Simulation summary

Q: What does r²SCAN with HSE06 band edges give for As vacancy in VRuAs (F-43m) (in the growth that favours it most)?
A: The formation energy with Fermi level at valence band top (charge +1) is 3.24 eV.

Q: What does r²SCAN+rVV10 with HSE06 band edges give for the Cu vacancy (V_Cu) in Cu2Ga2Te3S (C2) (in the growth limit that most favours this defect)?
A: The formation energy with Fermi level at valence band top (charge 0) is 0.42 eV and the formation energy with Fermi level at valence band top (charge -1) is 0.46 eV.

Task: estimate the r²SCAN+rVV10 with HSE06 band edges result for Mo on W's site in WMoS4 (P-6m2) (in the growth that favours it most).
Answer: formation energy with Fermi level at valence band top (charge 0) -0.06 eV

Q: What does r²SCAN with HSE06 band edges give for Fe on Mg's site in MgAl2S4 (Pnma) (in the growth that favours it most) (remark: further charges may be stable)?
A: The formation energy with Fermi level at valence band top (charge +3) is -0.90 eV, the formation energy with Fermi level at valence band top (charge +2) is -1.15 eV, the formation energy with Fermi level at valence band top (charge +1) is -1.08 eV, the formation energy with Fermi level at valence band top (charge 0) is 0.26 eV, the formation energy with Fermi level at valence band top (charge -1) is 3.63 eV and the formation energy with Fermi level at valence band top (charge -2) is 8.05 eV.